compound  space group  case  method  result  measured
tetragonal ordered Ta0.75Nb0.25C  P4/mmm, no. 123  -  PET-OMAD-S (machine-learned potential)  entropy at 298.15 K 45.60 J/(mol K)  -
tetragonal NTaW  P4/nmm, no. 129  -  DFT (PBEsol)  lowest optical phonon at the zone centre (negative if imaginary) 110.6 cm⁻¹; mean linear thermal expansion coefficient at 300 K 4.942 10⁻⁶/K; mean Grüneisen parameter at 300 K 1.821; heat capacity at constant pressure at 300 K 62.76 J/(mol K); entropy at 298.15 K 73.38 J/(mol K)  -
tetragonal palladium monoxide (PdO)  P42/mmc, no. 131  -  PET-OMAD-S (machine-learned potential)  lowest optical phonon at the zone centre (negative if imaginary) 157.3 cm⁻¹; mean linear thermal expansion coefficient at 300 K 5.683 10⁻⁶/K; thermal expansion coefficient across the c axis at 300 K 5.342 10⁻⁶/K; thermal expansion coefficient along the c axis at 300 K 6.363 10⁻⁶/K; mean Grüneisen parameter at 300 K 1.014; heat capacity at constant pressure at 300 K 38.92 J/(mol K)  linear thermal expansion coefficient 7.7 10⁻⁶/K (tetragonal, along c, 293 to 1023 K), linear thermal expansion coefficient 6.7 10⁻⁶/K (tetragonal, along a, 293 to 1023 K), heat capacity 31.4 J/(mol K) (298 K)
ZnHgSeTe  R3m  -  DFT (PBEsol)  lowest optical phonon at the zone centre (negative if imaginary) 26.54 cm⁻¹; mean linear thermal expansion coefficient at 300 K 6.014 10⁻⁶/K; mean Grüneisen parameter at 300 K 0.611; heat capacity at constant pressure at 300 K 97.24 J/(mol K); entropy at 298.15 K 184.12 J/(mol K)  -
CrAsO4  P-421m  -  PET-OMat, quasi-harmonic to first order, at constant pressure (on a structure that the potential relaxed and DFT didn't)  heat capacity at constant pressure at 300 K by a learned potential 108.6 J/(mol K)  CrAsO4 (phase not stated): heat capacity 119.1 J/(mol K) (298.15 K)
cubic Ag2InTi  Fm-3m, no. 225  -  PET-OMAD-S (machine-learned potential)  lowest optical phonon at the zone centre (negative if imaginary) 111.3 cm⁻¹; mean linear thermal expansion coefficient at 300 K 16.83 10⁻⁶/K; mean Grüneisen parameter at 300 K 2.397; heat capacity at constant pressure at 300 K 99.92 J/(mol K); entropy at 298.15 K 165.96 J/(mol K)  -
monoclinic Na3VO4 (trisodium orthovanadate)  P21, no. 4  -  a learned potential, harmonic, at constant volume, on a structure that the potential relaxed and DFT didn't  harmonic heat capacity at 298 K by a learned potential 157.6 J/(mol K)  Na3VO4 (phase not stated): heat capacity 164.85 J/(mol K) (298 K)
orthorhombic CoGe6Ho2  Amm2, no. 38  -  PBEsol, quasi-harmonic to first order, at constant pressure, with the electrons' part, if any  heat capacity at constant pressure at 300 K by PBEsol 220.5 J/(mol K)  -
D023 HfAl3  I4/mmm  -  PBEsol, quasi-harmonic to first order, at constant pressure  heat capacity at constant pressure at 300 K by PBEsol 92.0 J/(mol K)  -
tetragonal As4Cu2Ge2Si  I-4m2, no. 119  -  a learned potential, quasi-harmonic to first order, at constant pressure, on a structure that the potential relaxed and DFT didn't  heat capacity at constant pressure at 300 K by a learned potential 207.0 J/(mol K)  -
stishovite (silicon(IV) oxide) (SiO2)  P42/mnm, no. 136  -  PET-OMAD-S (machine-learned potential)  mean linear thermal expansion coefficient at 300 K 4.559 10⁻⁶/K; mean Grüneisen parameter at 300 K 1.260; heat capacity at constant pressure at 300 K 42.78 J/(mol K); entropy at 298.15 K 25.257 J/(mol K)  linear thermal expansion coefficient 8 10⁻⁶/K (stishovite, along a, 291 to 773 K), Grüneisen parameter 1.273 (stishovite, single crystal, 298 K, Hill average from single-crystal constants, Brillouin scattering), heat capacity 42.48 J/(mol K) (stishovite, 300 K), standard entropy 6.13 cal/(mol K) (stishovite, 298 K)
rhombohedral Li2Mo2N4Zn  R-3m, no. 166  -  r²SCAN, harmonic  ratio of the lowest phonon gap's upper edge to its lower (1 if there is no gap) by r2SCAN 1.06; zero-point energy by r2SCAN 82.5 meV per atom; vibrational entropy at 298 K by r2SCAN 125.1 J/(mol K)  -
tetragonal B2Co2Y  I4/mmm, no. 139  -  PET-OMAD-S (machine-learned potential)  lowest optical phonon at the zone centre (negative if imaginary) 161.5 cm⁻¹; mean linear thermal expansion coefficient at 300 K 7.593 10⁻⁶/K; mean Grüneisen parameter at 300 K 1.179; heat capacity at constant pressure at 300 K 97.50 J/(mol K); entropy at 298.15 K 97.25 J/(mol K)  -
rhombohedral Pb2Pd3S2  R-3m, no. 166  -  PBEsol, harmonic  ratio of the lowest phonon gap's upper edge to its lower (1 if there is no gap) by PBEsol 1.58; zero-point energy by PBEsol 26.7 meV per atom; vibrational entropy at 298 K by PBEsol 286.3 J/(mol K); harmonic heat capacity at 298 K by PBEsol 165.2 J/(mol K)  -
LuGaTe2  Fd-3m  -  PBEsol, quasi-harmonic to first order, at constant pressure, with the electrons' part, if any  heat capacity at constant pressure at 300 K by PBEsol 100.4 J/(mol K)  -
tetragonal Al2AsGaP2  I-4m2, no. 119  -  DFT (PBEsol)  lowest optical phonon at the zone centre (negative if imaginary) 90.62 cm⁻¹; mean linear thermal expansion coefficient at 300 K 3.896 10⁻⁶/K; mean Grüneisen parameter at 300 K 0.558; heat capacity at constant pressure at 300 K 129.42 J/(mol K); entropy at 298.15 K 150.84 J/(mol K)  -
TlBiTe2  C2/m  -  PET-OMAD-S (machine-learned potential)  mean linear thermal expansion coefficient at 300 K 21.87 10⁻⁶/K; mean Grüneisen parameter at 300 K 1.684; heat capacity at constant pressure at 300 K 102.00 J/(mol K); entropy at 298.15 K 220.44 J/(mol K)  -
trigonal Ag2BaS2  P-3m1, no. 164  element: Ag  PBEsol, harmonic  ratio of the lowest phonon gap's upper edge to its lower (1 if there is no gap) by PBEsol 1.37; zero-point energy by PBEsol 24.2 meV per atom; vibrational entropy at 298 K by PBEsol 209.0 J/(mol K); harmonic heat capacity at 298 K by PBEsol 119.5 J/(mol K); mean frequency of Ag's vibrations by PBEsol 68 cm⁻¹; root-mean-square displacement of Ag along one axis at 298 K by PBEsol 0.142 Å  -
orthorhombic BeN4Na2  Aea2, no. 41  -  a learned potential, harmonic, at constant volume, on a structure that the potential relaxed and DFT didn't  harmonic heat capacity at 298 K by a learned potential 121.1 J/(mol K)  -
tetragonal H4NbTi  P4/mmm, no. 123  -  PET-OMAD-S (machine-learned potential)  mean linear thermal expansion coefficient at 300 K 8.367 10⁻⁶/K; mean Grüneisen parameter at 300 K 1.795; heat capacity at constant pressure at 300 K 57.900 J/(mol K); entropy at 298.15 K 64.68 J/(mol K)  -
GaBAs2  P-4m2  -  PET-OMAD-S (machine-learned potential)  lowest optical phonon at the zone centre (negative if imaginary) 106.5 cm⁻¹; mean linear thermal expansion coefficient at 300 K 5.755 10⁻⁶/K; thermal expansion coefficient across the c axis at 300 K 5.003 10⁻⁶/K; thermal expansion coefficient along the c axis at 300 K 7.258 10⁻⁶/K; mean Grüneisen parameter at 300 K 0.809; heat capacity at constant pressure at 300 K 84.72 J/(mol K)  -
Ba2TiO4  Cmcm  -  r²SCAN+rVV10, harmonic, at constant volume  harmonic heat capacity at 298 K by r2SCAN 146.3 J/(mol K)  Ba2TiO4 (P21/c): heat capacity 145.59 J/(mol K) (298 K)
D022 titanium trialuminide (TiAl3)  -  -  DFT (PBEsol)  lowest optical phonon at the zone centre (negative if imaginary) 202.9 cm⁻¹; mean linear thermal expansion coefficient at 300 K 10.56 10⁻⁶/K; thermal expansion coefficient across the c axis at 300 K 10.68 10⁻⁶/K; thermal expansion coefficient along the c axis at 300 K 10.33 10⁻⁶/K; mean Grüneisen parameter at 300 K 1.494; heat capacity at constant pressure at 300 K 89.92 J/(mol K)  linear thermal expansion coefficient 14 10⁻⁶/K, linear thermal expansion coefficient 10.65 10⁻⁶/K (293 to 1143 K), heat capacity 98.38 J/(mol K) (298 K)
B2 ruthenium monoaluminide (RuAl)  -  -  PET-OMAD-S (machine-learned potential)  mean linear thermal expansion coefficient at 300 K 8.258 10⁻⁶/K; mean Grüneisen parameter at 300 K 1.810; heat capacity at constant pressure at 300 K 44.98 J/(mol K); entropy at 298.15 K 51.18 J/(mol K)  -